First-principles data

RuIn3 (space group P42/mnm) by r2SCAN -> unit cell volume (16 atoms) 360.0 Å³
strontium tantalum niobium oxide (Sr3TaNb2O9) (space group P-3m1) by PBEsol -> unit-cell volume (Z = 1) 194.8 Å³
Cr-Fe-Pt compound CrFe4Pt (space group F-43m) by r2SCAN+rVV10 -> unit cell volume (24 atoms) 314.1 Å³
Mg-Y-Cu compound MgYCu2 (space group Fm-3m) by TM -> cell volume V (Z = 4) 283.4 Å³
HfGa5 (space group Cmmm) by r2SCAN -> unit-cell volume 205.4 Å³, number of atoms in the cell 12
yttrium copper oxide (YCuO3) (space group R-3c) by LDA -> unit cell volume (hexagonal axes) 307.9 Å³, number of atoms in the cell 30
CoMgBO4 (space group Pnma) by r2SCAN+U -> cell volume V 241.4 Å³, number of atoms in the cell 28
Ba2Ir2BBr2 (space group I4/mmm) by r2SCAN+rVV10 -> unit cell volume 349.6 Å³, number of atoms in the cell 14
indium aluminum selenide (InAlSe3) (space group Cmc21) by r2SCAN+D3(BJ) -> conventional cell volume (20 atoms) 512.0 Å³
hafnium zirconium oxide (HfZrO4) (space group P21/c) by r2SCAN+rVV10 -> volume of the unit cell (12 atoms) 151.6 Å³, volume per atom 12.63 Å³
In (space group Pm-3m) by LDA -> unit-cell volume 26.47 Å³, number of atoms in the cell 1
Ca-Au-In compound CaAuIn4 (space group Cmcm) by r2SCAN -> cell volume V (24 atoms) 589.0 Å³
rubidium copper cobalt fluoride (Rb3Cu2CoF9) (space group C2) by r2SCAN+U -> volume of the unit cell (30 atoms) 419.7 Å³, volume per atom 13.99 Å³
LiCs2SbCl6 (space group I4/mmm) by PBE+D3 -> unit-cell volume (20 atoms) 606.3 Å³
InO3H3 (space group R-3) by AM05 -> cell volume V (hexagonal axes, 84 atoms) 751.0 Å³
Si2Te (space group Cmcm) by r2SCAN+rVV10 -> unit cell volume 310.8 Å³, number of formula units Z 4
monoclinic ZrLi2O3 by SevenNet-0 (machine-learned potential) -> volume of the conventional unit cell 251.4 Å³, number of formula units Z 4, volume per atom 10.47 Å³
Ga4CdSb4S (space group R3m) by MACE-MPA-0 (machine-learned potential) -> conventional cell volume (hexagonal axes) 875.5 Å³, number of atoms in the cell 30
cubic CsPbCl3 (space group Pm-3m) by SevenNet-l3i5 (machine-learned potential) -> volume of the conventional unit cell (5 atoms) 188.9 Å³
CePt2Zn3 (space group P6/mmm) by PET-OMat-S (machine-learned potential) -> unit cell volume (Z = 1) 108.1 Å³
Y-W compound Y2W (space group I4/mmm) by AM05 -> conventional cell volume 151.3 Å³, number of formula units Z 2
MoCo (space group R-3m) by PBE -> volume of the conventional unit cell (hexagonal axes) 80.36 Å³, number of atoms in the cell 6
orthorhombic K3SbS4 by PBE0 -> volume of the conventional unit cell 964.5 Å³, number of atoms in the cell 32
lead barysilite (Pb3Si2O7) by r2SCAN -> volume of the unit cell (hexagonal axes, Z = 18) 3510 Å³
CuBeSeTe (space group Cc) by PET-MAD-S 1.6 (machine-learned potential) -> unit cell volume 338.8 Å³, number of atoms in the cell 16
Nb14WIn (space group P4/mmm) by r2SCAN -> volume of the unit cell 289.3 Å³, number of atoms in the cell 16, volume per atom 18.08 Å³
Sr2Pt5Cd5 (space group P-6m2) by PET-OMat-S (machine-learned potential) -> unit cell volume (Z = 1) 261.8 Å³
HgZnSiSe4 (space group I-4) by PBE -> unit cell volume 376.8 Å³, number of formula units Z 2
SbNbO4 (space group Cmmm) by PBEsol -> unit cell volume (12 atoms) 159.6 Å³, volume per atom 13.30 Å³
CoCu2Al2 (space group I4mm) by r2SCAN -> volume of the conventional unit cell 122.1 Å³, number of atoms in the cell 10
silver hafnium titanium oxide (Ag2HfTiO5) (space group Cmm2) by r2SCAN -> cell volume (Z = 12) 1488 Å³, volume per atom 13.78 Å³
Ge2TiCl8 (space group C2/m) by rVV10 -> unit cell volume (22 atoms) 578.8 Å³